r²SCAN shifted to the HSE06 gap run on Ac2AsH3 [C2/m, No. 12] finished: refractive index at 589 nm (at 12° from c) = 3.40, refractive index at 589 nm (along b) = 3.52, refractive index at 589 nm (at 14° from a) = 3.87
r²SCAN+rVV10 shifted to the HSE06 gap run on Ba2Ag2Se3 [C2/m] finished: refractive index at 589 nm (at 19° from a) = 2.71, refractive index at 589 nm (at 51° from c) = 2.85, refractive index at 589 nm (along b) = 2.86
r²SCAN+rVV10 shifted to the HSE06 gap run on TiAt2 [P-3m1] finished: refractive index at 589 nm (across c) = 2.60, refractive index at 589 nm (along c) = 2.27
r²SCAN shifted to the HSE06 gap run on Rb3PbF7 [Cm, No. 8] finished: refractive index at 589 nm (at 7° from a) = 1.47, refractive index at 589 nm (nearly perpendicular to the ab plane) = 1.49, refractive index at 589 nm (along b) = 1.49
r²SCAN shifted to the HSE06 gap run on Na2BaOsO5 [Immm, No. 71] finished: refractive index at 589 nm (along a) = 3.45, refractive index at 589 nm (along b) = 2.48, refractive index at 589 nm (along c) = 2.28
r²SCAN+rVV10 shifted to the HSE06 gap run on CsRbEu2Bi2 [P4mm, No. 99] finished: refractive index at 589 nm (across c) = 2.60, refractive index at 589 nm (along c) = 2.63
r²SCAN+U shifted to the HSE06 gap run on YTi(PO4)2 [C2, No. 5] finished: refractive index at 589 nm (along b) = 1.73, refractive index at 589 nm (at 32° from c) = 1.76, refractive index at 589 nm (at 34° from a) = 1.82
r²SCAN shifted to the HSE06 gap with spin–orbit coupling run on BiScGeO5 [C2/c, No. 15] finished: refractive index at 589 nm (at 21° from a) = 2.19, refractive index at 589 nm (along b) = 2.24, refractive index at 589 nm (at 44° from c) = 2.24
r²SCAN+U+rVV10 shifted to the HSE06 gap run on Al2TiCl8 [P21/c, No. 14] finished: refractive index at 589 nm (nearly perpendicular to the ab plane) = 1.71, refractive index at 589 nm (along b) = 1.73, refractive index at 589 nm (at 4° from a) = 1.75
r²SCAN+U+rVV10 shifted to the HSE06 gap run on CsLiCoBr4 [P21/m, No. 11] finished: refractive index at 589 nm (along b) = 1.79, refractive index at 589 nm (at 16° from a) = 1.80, refractive index at 589 nm (at 33° from c) = 1.81
r²SCAN+rVV10 shifted to the HSE06 gap run on BiIn2AlS6 [C2/c] finished: refractive index at 589 nm (at 36° from a) = 2.71, refractive index at 589 nm (along b) = 2.84, refractive index at 589 nm (at 14° from c) = 2.90
r²SCAN shifted to the HSE06 gap run on NaInS2 [R-3m] finished: refractive index at 589 nm (across c) = 2.49, refractive index at 589 nm (along c) = 2.37
r²SCAN shifted to the HSE06 gap run on KLa2GaO5 [I4/mcm, No. 140] finished: refractive index at 589 nm (across c) = 1.97, refractive index at 589 nm (along c) = 1.92
r²SCAN+rVV10 shifted to the HSE06 gap run on H5As3O10 [P-1, No. 2] finished: refractive index at 589 nm (at 57° from b) = 1.69, refractive index at 589 nm (at 30° from c) = 1.72, refractive index at 589 nm (at 29° from a) = 1.76
r²SCAN shifted to the HSE06 gap run on Cd3(BO3)(PO4) [Pna21, No. 33] finished: refractive index at 589 nm (along a) = 1.77, refractive index at 589 nm (along b) = 1.81, refractive index at 589 nm (along c) = 1.80
r²SCAN+rVV10 shifted to the HSE06 gap run on Pb2Bi2S5 [P-3m1, No. 164] finished: refractive index at 589 nm (across c) = 4.45, refractive index at 589 nm (along c) = 4.31
r²SCAN+rVV10 shifted to the HSE06 gap run on C13H8N2OTe [C2] finished: refractive index at 589 nm (at 32° from c) = 1.77, refractive index at 589 nm (along b) = 2.46, refractive index at 589 nm (at 37° from a) = 3.25
r²SCAN+rVV10 shifted to the HSE06 gap run on KSr2LaSe4 [P2/m] finished: refractive index at 589 nm (at 42° from c) = 2.36, refractive index at 589 nm (along b) = 2.39, refractive index at 589 nm (at 24° from a) = 2.47
r²SCAN+rVV10 shifted to the HSE06 gap run on CsRbTlSb [Imm2, No. 44] finished: refractive index at 589 nm (along a) = 3.54, refractive index at 589 nm (along b) = 2.05, refractive index at 589 nm (along c) = 2.42
r²SCAN shifted to the HSE06 gap run on PuTiO3Cl [C2/m, No. 12] finished: refractive index at 589 nm (at 50° from a) = 2.19, refractive index at 589 nm (at 33° from c) = 2.31, refractive index at 589 nm (along b) = 2.33
r²SCAN shifted to the HSE06 gap run on PbHF3 [P21/m, No. 11] finished: refractive index at 589 nm (at 25° from c) = 1.73, refractive index at 589 nm (along b) = 1.75, refractive index at 589 nm (at 12° from a) = 1.79
r²SCAN+rVV10 shifted to the HSE06 gap run on C8H10O8 [P21/c, No. 14] finished: refractive index at 589 nm (at 52° from a) = 1.48, refractive index at 589 nm (along b) = 1.95, refractive index at 589 nm (at 37° from c) = 2.07
r²SCAN+rVV10 shifted to the HSE06 gap run on Ca8AuAs5 [I-4, No. 82] finished: refractive index at 589 nm (across c) = 4.07, refractive index at 589 nm (along c) = 3.84
r²SCAN+rVV10 shifted to the HSE06 gap run on C18H34MnN4O14 [P-1, No. 2] finished: refractive index at 589 nm (at 18° from a) = 1.48, refractive index at 589 nm (at 16° from c) = 1.64, refractive index at 589 nm (at 12° from b) = 1.75